Simulation summary

[HSE06+D3] InSe in C2/m, -0.75% biaxial strain in the (100) plane: longest distance from In to its first shell of neighbours = 2.785 Å